First-principles data

r2SCAN with HSE06 band edges gives Ca on Ba's site in Ba2CaWO6 (I4/m) (in the growth that favours it most) an energy of formation for net charge +2 with the electron chemical potential at the VBM of -0.74 eV. DFT-r2SCAN gives MnRh₄AuGa₂ (P4/mmm) a m(Mn) of 3.86 μ_B, a m(Rh) of 0.41 μ_B and a m(Au) of 0.08 μ_B. DFT-r2SCAN predicts that Hf₂Ni₉Ge (P4/mmm) has a DOS at the Fermi level (SOC included) of 0.15 per eV per atom. r2SCAN+U predicts that CrRuO₄ (I4₁md) has an EFG Vzz (Cr) of 1.17 ×10²¹ V/m², a ηQ(Cr) of 0.25, a Cr NQCC (absolute value) of 4.23 MHz, a highest Cr NQR frequency of 2.13 MHz, an EFG Vzz (Ru) of 2.98 ×10²¹ V/m² and a ηQ(Ru) of 0.32. DFT-HSE06 gives TaO(AsO₄) (Pnma) a theoretical direct gap Eg^dir of 4.78 eV, a theoretical E_gap with SO coupling of 4.72 eV, a density ρ of 5.06 g/cm^3 and a decomposition energy (negative if stable) of -78 meV/atom. r2SCAN with HSE06 band edges gives substitutional Li on the Zn site (LiZn) in ZnWN₂ (P6₃/mmc) (remark: Its formation energy is below zero at every Fermi level, so either the crystal takes up this defect in bulk, or a competing phase that would limit it isn't listed) a (0/-) CTL above the VBM of 0.01 eV and a (0/-) CTL below the CBM of 0.95 eV. DFT-r2SCAN predicts that CoRu₄Si (P4/mmm) has a net magnetic moment μ of 0.00 μB/atom. AM05 gives ordered AlP₀.₈₇₅As₀.₁₂₅ (F4̄3m) a reciprocal of the direction-averaged inverse hole effective mass of 0.328 mₑ.